A Li substitutional on Sr (LiSr) in SrSc₂S₄ [Pnma] was studied in DD-RSH-CAM (remark: further charges may be stable), where its transition level above valence band (+1/-1) equals 0.25 eV and its transition level below conduction band (+1/-1) equals 2.51 eV.
Within r2SCAN, C at an interstitial site (Cᵢ) in amorphous La₀.₄O₀.₆ (mean across sites) (remark: the same calculation in HSE06 failed its lab check; a learned potential made the glass) is found to have a transition level above valence band (-1/-3) of 2.71 eV, a transition level above valence band (-2/-4) of 2.85 eV, a transition level above valence band (+2/-2) of 2.71 eV and a transition level above valence band (+2/-3) of 2.72 eV.
Within HSE06, the complex formed by a Hf monovacancy and a W substitutional on Hf (VHf–WHf) in baddeleyite-type hafnium oxide (remark: W_Hf–v_Hf(+2) can rearrange into a lower defect; the host may rearrange around W_Hf–v_Hf(+2); a lower state of W_Hf–v_Hf(+2) may be missing; the host may rearrange around W_Hf–v_Hf(+1); W_Hf–v_Hf can rearrange into a lower defect) is found to have a transition level above valence band (+2/+1) of 0.89 eV and a transition level below conduction band (+2/+1) of 4.80 eV.
Within r2SCAN+rVV10 with HSE06 band edges, a Mo antisite on the Te site (MoTe) in cadmium telluromolybdate [P4̄2₁m] (remark: further charges may be stable) is found to have a transition level above valence band (+2/+1) of 2.38 eV, a transition level below conduction band (+2/+1) of 1.94 eV, a transition level above valence band (+1/0) of 2.94 eV, a transition level below conduction band (+1/0) of 1.38 eV, a transition level above valence band (0/-1) of 3.37 eV and a transition level below conduction band (0/-1) of 0.96 eV.
Within PBE0, the complex formed by a Ti substitutional on Al and a C substitutional on Al (TiAl–CAl) in α-alumina (remark: C_Al–Ti_Al(-3) has rearranged away from the named sites; C_Al–Ti_Al(-4) has rearranged away from the named sites; the host may rearrange around C_Al–Ti_Al(-4)) is found to have a transition level above valence band (-3/-4) of 6.84 eV.
The O self-interstitial (Oᵢ) in CdSO₄·H₂O [P2₁/c] was studied in HSE06, where its transition level above valence band (+1/0) equals 0.94 eV, its transition level below conduction band (+1/0) equals 4.68 eV, its transition level above valence band (0/-1) equals 3.39 eV, its transition level below conduction band (0/-1) equals 2.23 eV, its transition level above valence band (-1/-2) equals 4.02 eV and its transition level below conduction band (-1/-2) equals 1.60 eV.
A Se antisite on the Cd site (SeCd) in CdBe₂Se₃ [Fdd2] was studied in HSE06, where its transition level above valence band (+2/+1) equals 0.21 eV, its transition level below conduction band (+2/+1) equals 3.13 eV, its transition level above valence band (+1/0) equals 0.61 eV, its transition level below conduction band (+1/0) equals 2.73 eV, its transition level above valence band (0/-2) equals 1.79 eV and its transition level below conduction band (0/-2) equals 1.56 eV.
Interstitial Al in amorphous TiO2 (mean over sites) was studied in HSE06 (remark: this method failed its lab check; a learned potential made the glass; the carrier often lies away from the defect), where its transition level above valence band (+3/+2) equals 3.36 eV, its transition level below conduction band (+3/+2) equals 0.88 eV, its transition level above valence band (+2/+1) equals 3.54 eV and its transition level below conduction band (+2/+1) equals 0.70 eV.
Within r2SCAN with HSE06 band edges, C on O's site in wolframite-type MgMoO4 [P2/c] (site 4g at 0.28 0.39 0.06) (remark: further charges may be stable) is found to have a transition level above valence band (+4/+3) of 2.09 eV, a transition level below conduction band (+4/+3) of 1.85 eV, a transition level above valence band (+3/+2) of 2.79 eV, a transition level below conduction band (+3/+2) of 1.15 eV, a transition level above valence band (+2/+1) of 2.81 eV and a transition level below conduction band (+2/+1) of 1.13 eV.
Within r2SCAN with HSE06 band edges, a W substitutional on Al (WAl) in aluminum nitride is found to have a transition level above valence band (+3/+2) of 1.77 eV, a transition level below conduction band (+3/+2) of 3.83 eV, a transition level above valence band (+2/+1) of 2.35 eV, a transition level below conduction band (+2/+1) of 3.25 eV, a transition level above valence band (+1/0) of 4.21 eV and a transition level below conduction band (+1/0) of 1.39 eV.
A Ga substitutional on Ge (GaGe) in Ge(SeO₃)₂ [P2₁/c] was studied in HSE06, where its transition level above valence band (0/-1) equals 0.70 eV and its transition level below conduction band (0/-1) equals 5.13 eV.
Al on Be's site in ZnBeSi2N4 [I-4] was studied in r2SCAN with HSE06 band edges, where its transition level above valence band (+1/0) equals 4.71 eV and its transition level below conduction band (+1/0) equals 0.07 eV.
Al on Mg's site in Na6MgS4 [P63mc] was studied in HSE06, where its transition level above valence band (+1/0) equals 3.49 eV and its transition level below conduction band (+1/0) equals 0.07 eV.
A Hf substitutional on Ga (HfGa) in monoclinic gallium oxide (site multiplicity 4, Wyckoff letter i, coordinates 0.34, 0, 0.19) was studied in DD-RSH-CAM (remark: further charges may be stable), where its transition level above valence band (+1/0) equals 5.70 eV and its transition level below conduction band (+1/0) equals 0.03 eV.
Within HSE06, O on Se's site in RuPSe [P21/c] (remark: further charges may be stable) is found to have a transition level above valence band (+2/0) of 0.20 eV, a transition level below conduction band (+2/0) of 0.62 eV, a transition level above valence band (0/-1) of 0.35 eV, a transition level below conduction band (0/-1) of 0.47 eV, a transition level above valence band (-1/-2) of 0.62 eV and a transition level below conduction band (-1/-2) of 0.20 eV.
Within r2SCAN+rVV10 with HSE06 band edges, a F substitutional on Se (FSe) in SbAs₃Se₆ [P2₁/m] (2e site (0.98, 0.25, 0.63)) is found to have a transition level above valence band (+1/-1) of 0.67 eV and a transition level below conduction band (+1/-1) of 0.27 eV.
Within DD-RSH-CAM, I on Te's site in GaGeTe [R-3m] (remark: further charges may be stable) is found to have a transition level above valence band (+1/-1) of 0.90 eV and a transition level below conduction band (+1/-1) of 0.09 eV.
Within HSE06, Sn on In's site in CdIn4As4S [R3m] (site 3a at 0 0 0.6) is found to have a transition level above valence band (+1/0) of 0.47 eV and a transition level below conduction band (+1/0) of 0.00 eV.
Mg on Al's site in Ca3Al2N4 [C2/c] was studied in HSE06 (remark: further charges may be stable), where its transition level above valence band (0/-1) equals 0.55 eV and its transition level below conduction band (0/-1) equals 3.20 eV.
A Si substitutional on Al (SiAl) in InAlSb₂ [P4̄m2] was studied in DD-RSH-CAM, where its transition level above valence band (+1/0) equals 1.21 eV.
A Sm atom occupying a Mg lattice site in tetragonal Mg₂TiO₄ (crystallographic site 4c, frac. coords. [0.25, 0.25, 0.38]) was studied in HSE06 (remark: further charges may be stable; 4f levels left out), where its transition level above valence band (+1/0) equals 4.43 eV and its transition level below conduction band (+1/0) equals 0.80 eV.
Within r2SCAN+rVV10 with HSE06 band edges, the Sc self-interstitial (Scᵢ) in Sc₂GeTe₄ [C2/m] (remark: further charges may be stable) is found to have a transition level above valence band (+3/+2) of 0.51 eV and a transition level below conduction band (+3/+2) of 0.29 eV.
Interstitial Al in InAlO3 [P63/mmc] was studied in HSE06 (remark: further charges may be stable), where its transition level above valence band (+3/+2) equals 2.74 eV, its transition level below conduction band (+3/+2) equals 1.32 eV, its transition level above valence band (+2/+1) equals 2.98 eV, its transition level below conduction band (+2/+1) equals 1.08 eV, its transition level above valence band (+1/0) equals 4.01 eV and its transition level below conduction band (+1/0) equals 0.04 eV.
A Rh monovacancy (VRh) in RhSF [P3m1] was studied in r2SCAN+rVV10 with HSE06 band edges, where its transition level above valence band (-1/-2) equals 1.95 eV and its transition level below conduction band (-1/-2) equals 0.10 eV.
H at an interstitial site (Hᵢ) in Mg₂Sn₂As₃P [C2] was studied in r2SCAN+rVV10 with HSE06 band edges, where its transition level above valence band (+1/-1) equals 1.14 eV and its transition level below conduction band (+1/-1) equals 0.35 eV.
The complex formed by a P substitutional on Si and a C substitutional on Si (PSi–CSi) in beta-silicon nitride [P6₃/m] was studied in r2SCAN (remark: C_Si–P_Si(-5) can rearrange into a lower defect; C_Si–P_Si(-5) has rearranged away from the named sites; the host may rearrange around C_Si–P_Si(-5); C_Si–P_Si(-5) may not be converged; some electrons of C_Si–P_Si(-5) may be the host's own), where its transition level above valence band (-3/-5) equals 4.63 eV.
O on Te's site in RuTe2 [Pa-3] was studied in r2SCAN with HSE06 band edges (remark: further charges may be stable), where its transition level above valence band (+4/+3) equals 0.14 eV, its transition level below conduction band (+4/+3) equals 0.60 eV, its transition level above valence band (+3/+2) equals 0.26 eV, its transition level below conduction band (+3/+2) equals 0.48 eV, its transition level above valence band (+2/0) equals 0.31 eV and its transition level below conduction band (+2/0) equals 0.43 eV.
Within r2SCAN with HSE06 band edges, Co on Ta's site in AlTaO4 [C2/m] is found to have a transition level above valence band (+2/+1) of 0.54 eV, a transition level below conduction band (+2/+1) of 5.21 eV, a transition level above valence band (+1/0) of 1.21 eV, a transition level below conduction band (+1/0) of 4.54 eV, a transition level above valence band (0/-1) of 1.66 eV and a transition level below conduction band (0/-1) of 4.08 eV.
The complex formed by a Zn substitutional on In and a Mo substitutional on In (ZnIn–MoIn) in bixbyite indium oxide was studied in PBE0 (remark: at or just beyond a band edge in HSE06), where its transition level above valence band (+1/0) equals 3.14 eV and its transition level below conduction band (+1/0) equals 0.17 eV.
Within r2SCAN with HSE06 band edges, a N substitutional on S (NS) in KBi₂CuS₄ [Cmc2₁] (site 4a: 0 0.27 0.64) (remark: further charges may be stable) is found to have a transition level above valence band (0/-1) of 0.21 eV and a transition level below conduction band (0/-1) of 1.29 eV.
Within r2SCAN with HSE06 band edges, a Cl substitutional on O (ClO) in monoclinic zinc metasilicate pyroxene (crystallographic site 8f, atomic coordinates (0.12, 0.26, 0.13)) is found to have a transition level above valence band (+1/0) of 4.80 eV and a transition level below conduction band (+1/0) of 0.74 eV.
A vanadium monovacancy (v_{V}) in maricite-type AgMgVO₄ was studied in DD-RSH-CAM (remark: further charges may be stable), where its transition level above valence band (+2/-1) equals 2.26 eV, its transition level below conduction band (+2/-1) equals 2.98 eV, its transition level above valence band (-1/-2) equals 2.75 eV, its transition level below conduction band (-1/-2) equals 2.49 eV, its transition level above valence band (-2/-4) equals 3.17 eV and its transition level below conduction band (-2/-4) equals 2.07 eV.